DFT results

compound & symmetry & method & remark & total magnetic moment [μB per formula unit] \\
\hline
CaNiMn4N4 & P21/m & DFT (r2SCAN) & the magnetic order is undecided & 0.64 \\
Li2Ti3Pd2AgIn3 & Imm2 & HSEsol & - & 0.00 \\
MnCrK2P2 & #49 & DFT (r2SCAN) & - & 0.00 \\
Sr4As & #221 & r2SCAN+rVV10 & - & 1.15 \\
sodium sulfide & #62 & vdW-DF-cx & - & 0.00 \\
Al15NiSb12As4 & #160 & r2SCAN+rVV10 & - & 1.55 \\
Cr3Si4 & #139 & DFT (r2SCAN) & - & 0.00 \\
andradite garnet Fe2Ca3Si3O12 & - & DFT (PBEsol) & in its own antiferromagnetic order & 0.00 \\
V3Fe3O10 & #2 & r2SCAN+U & - & 11.00 \\
manganese ditelluride & #164 & LDA (VWN) & - & 3.03 \\
RuOF & #156 & r2SCAN+rVV10 & another spin order may be lower & 1.00 \\
Hf3N2Te & #194 & DFT (r2SCAN) & - & 0.00 \\
V7Nb7MgAsO32 & #1 & r2SCAN+U & the magnetic order is undecided & 5.00 \\
Cr5Ge & #12 & DFT (r2SCAN) & - & 0.00 \\
TaAlSrO5 & #15 & DFT (r2SCAN) & - & 0.00 \\
KSbP2S6 & #4 & r2SCAN+rVV10 & - & 0.00 \\
AlLiRb2F6 & #225 & DFT (r2SCAN) & - & 0.00 \\
Co4Cu3CsGe2O12 & #38 & r2SCAN+U & - & 0.00 \\
Rh2S & #225 & DFT (r2SCAN) & - & 0.00 \\
magnesium nitride & #164 & DFT (r2SCAN) & - & 0.00 \\
RbLu2Cl6 & Fm-3m & DFT (r2SCAN) & - & 0.00 \\
Co2MgLa2 & #127 & DFT (r2SCAN) & - & 0.00 \\
SnIn3Pt2 & #224 & DFT (r2SCAN) & - & 0.00 \\
Al3PtFe2 & #123 & vdW-DF2 & - & 0.00 \\